Simulation summary

- trigonal H2P2ZrO6 (space group P-3m1): SevenNet-l3i5+D3(BJ) (machine-learned potential) (remark: without LO-TO splitting) top optical phonon 2594 cm-1
- cubic lanthanum rhodium silicide LaRhSi (space group P213): r²SCAN nearest neighbours (Rh–Si) 2.32 Å, nearest neighbours (La–Rh) 3.14 Å
- ferroelectric orthorhombic ZrO2(210) on ScAl3N4(010) [wurtzite (11-20)]: r²SCAN+rVV10 with HSE06 band edges valence offset (film less substrate) -1.40 eV, conduction offset (film less substrate) -0.94 eV
- tetragonal magnesium manganese rhodium boride Mg2MnRh5B2 (space group P4/mbm): r²SCAN states at the Fermi level per eV per atom of its element (Mn 3d) 0.37, states at the Fermi level per eV per atom of its element (Rh 4d) 0.43, states at the Fermi level per eV per atom of its element (B 2p) 0.16
- hexagonal Zn3S2Te (space group P63mc), (10-10) facet, d_slab = 3.4 Å: r²SCAN calculated smallest direct gap 1.531 eV
- tetragonal strontium rhodium copper arsenide SrRhCuAs2 (space group I-4m2): r²SCAN energy of formation -0.69 eV/atom
- cubic beryllium cadmium selenide BeCd3Se4 (space group P-43m): PET-OMAD-S+D3(BJ) (machine-learned potential) energy of formation -0.52 eV/atom
- alpha-BaZr(PO4)2: r²SCAN elastic constant (C46) -12.8 GPa
- cubic double perovskite Cs2AgFeBr6: r²SCAN+U+rVV10 shifted to the HSE06 gap refractive index at long wavelengths 2.24, electronic permittivity 5.03, refractive index at 589 nm 2.98, onset of direct absorption at 1 per μm 2.20 eV, calculated onset above band gap 0.63 eV, onset of direct absorption at 10 per μm 2.25 eV
- monoclinic rubidium potassium indium iodide RbK2InI4 (space group P2/m): r²SCAN+rVV10 shifted to the HSE06 gap refractive index at 589 nm (nearly perpendicular to the bc plane) 1.97, refractive index at 589 nm (along b) 1.98, refractive index at 589 nm (at 6° from c) 1.99
- tetragonal silver indium gallium selenide Ag3InGa2Se6 (space group I-4), (103) facet, top layer 3 Se, then In2Ga, from the bulk band edges: r²SCAN+rVV10 surface electron affinity 5.00 eV
- trigonal barium titanium manganese oxide Ba3Ti2MnO9 (space group P-3m1), neutral Ba vacancy (site 2 of 2), 30-atom simulation cell: r²SCAN net spin moment of the cell 4.003 μB, largest spin moment on one atom 2.502 μB
- Pn-3m SiC2N4(110) on I4/mmm Ca4P2O(001), fit 2: r²SCAN+rVV10 shortest distance across 1.88 Å
- P-3m1 MgCl2(0001) on Fm-3m Li2Te(111): r²SCAN+rVV10 with HSE06 band edges valence offset (film less substrate) -4.46 eV, conduction offset (film less substrate) -0.379 eV
- 4M-YSeF, Se self-interstitial: HSE06 transition level above valence band (0/-2) 2.08 eV, transition level below conduction band (0/-2) 0.98 eV
- monoclinic thallium copper rhodium chloride TlCuRhCl6 (space group C2): HSE06 calculated least direct gap 1.98 eV, calculated band gap with spin-orbit coupling 1.93 eV
- orthorhombic SbO(AsO4) (space group P212121): r²SCAN strongest infrared line 799 cm-1, strongest infrared line's intensity 945 km/mol, total infrared intensity 4889 km/mol, highest polar longitudinal frequency 959 cm-1
- monoclinic silver mercury selenide Ag2HgSe2 (space group P21/c): the study of doping limits (r²SCAN+rVV10, against HSE06's band edges) n-type doping limit below the conduction-band bottom -0.18 eV
- tetragonal La8Si5As (space group I-4): r²SCAN states at the Fermi level 0.81 per eV per atom
- hexagonal ZrPtGa intermetallic (space group P-62m): r²SCAN plasma frequency 3.23 eV, rms Fermi velocity 5.79 ×10⁵ m/s, resistivity times mean free path 27.8 ×10⁻¹⁶ Ω m², lowest plasma frequency 0.82 eV, highest plasma frequency 5.47 eV, resistivity times mean free path along best axis 9.67 ×10⁻¹⁶ Ω m²
- cubic ordered Sn0.625Si0.375 (space group P-43m): SOGGA shear modulus (Hill average) 31.60 GPa, Young's modulus (Hill average) 80.06 GPa, elastic constant C11 87.83 GPa, elastic constant C12 41.94 GPa, elastic constant C44 39.16 GPa, Poisson's ratio (Hill average) 0.267
- V5Cr4Rh (space group P4/mmm): r²SCAN volume 12.8 Å³/atom
- monoclinic Tm4O4(BO3)Cl (space group P21/c), substitutional Be impurity at the B site, at the defect's most favorable μ limit: r²SCAN with HSE06 band edges formation energy with Fermi level at valence band top (charge +1) 1.45 eV, formation energy with Fermi level at valence band top (charge 0) 2.10 eV, formation energy with Fermi level at valence band top (charge -1) 3.25 eV
- monoclinic La3RuSn intermetallic (space group P21/m), (010) facet, d_slab = 3.6 Å: vdW-DF-C09 (remark: doubtful: it includes the strain energy of another functional's geometry) surface energy 1.33 J/m2